Calculated properties

Formula & Space group & Method & Reflectivity at 450 nm [%] & Reflectivity at 550 nm [%] & Reflectivity at 633 nm [%] & Reflectivity at 650 nm [%] \\
\hline
tetragonal V2RhPd & P4/mmm & r2SCAN & 63 & 62 & 65 & 65 \\
monoclinic MnNi2Zn2 & C2/m & r2SCAN & 53 & 53 & 55 & 55 \\
Chevrel-phase BaMo6Se8 & - & r2SCAN & 40 & 40 & 34 & 35 \\
tetragonal Ta5NbW4 & P4/mmm & r2SCAN & 48 & 48 & 54 & 56 \\